La₃GaSe₆ (Cmc2₁) was studied in a fit to the RPA's screening (on r²SCAN's bands), where its inverse screening radius equals 1.21 Å⁻¹. Within r²SCAN+rVV10, a film of NaCl-type GdSb (100) on orthorhombic BaAu₂P₄ (001) is found to have a shortest interatomic distance across the interface of 2.60 Å.